First-principles data

Na₃Ga₃Te₂O₁₂ garnet, element: Na by DFT (r2SCAN) => binding energy of the most weakly bound Na atom 5.82 eV, extraction voltage of the most weakly bound Na atom 5.82 V, V(pristine) − V(with one vacancy) for the most weakly bound Na atom 0.4 Å3, net magnetic moment of the cell with one Na atom removed relative to the pristine cell 0.96 μB, potential at which sodium deinsertion begins 5.82 V